Simulation summary

crystal, symmetry, method, elastic stiffness constant C44 [GPa], Poisson's ratio ν_H in the Hill approximation, isotropic aggregate V_P [km s⁻¹], transverse elastic wave velocity in the polycrystal [km s⁻¹], elastic Debye temperature θ_D [K]
Ag3Ge, Pm-3m, DFT-r2SCAN, 30.40, 0.388, 3.686, 1.575, 204.7